{"compound": "barium ruthenium nitride Ba3RuN3", "space_group": "P63/m, No. 176", "method": "r²SCAN", "magnetization M [μ_B/atom]": 0.0}
{"compound": "Ti3Sn", "space_group": "Cmcm", "method": "r²SCAN", "magnetization M [μ_B/atom]": 0.0}
{"compound": "scandium tantalum nitride Sc3TaN4", "space_group": "Cmmm, No. 65", "method": "r²SCAN", "magnetization M [μ_B/atom]": 0.0}
{"compound": "inverse spinel cobalt gallate", "space_group": "Imma, No. 74", "method": "r²SCAN+D4", "remark": "in its own antiferromagnetic order", "magnetization M [μ_B/atom]": 0.0}
{"compound": "manganese disilicide", "space_group": "I4/mmm, No. 139", "method": "PBEsol", "magnetization M [μ_B/atom]": 0.0}
{"compound": "ScMnCl5", "space_group": "C2/c", "system": "spins up-down-up-down", "method": "PBEsol", "magnetization M [μ_B/atom]": 0.0}
{"compound": "Hf2PbC", "space_group": "R-3m", "method": "r²SCAN", "magnetization M [μ_B/atom]": 0.0}
{"compound": "Ba2NiPoO6", "space_group": "C2/m, No. 12", "method": "r²SCAN+U", "magnetization M [μ_B/atom]": 0.0}